DFT results

| crystal | space group | method | ε″ (interband, 3 eV) | ε″ (interband, 5 eV) |
|---|---|---|---|---|
| Pt2VAl | P4/mmm | r2SCAN | 17 | 12 |
| orthorhombic ZrSc2O | Cmmm | r2SCAN | 11 | 5.8 |
| YIr6Ge3Si | P-6m2 | r2SCAN | 19 | 11 |
| Sc3RhGa5 | Amm2 | r2SCAN | 16 | 9.3 |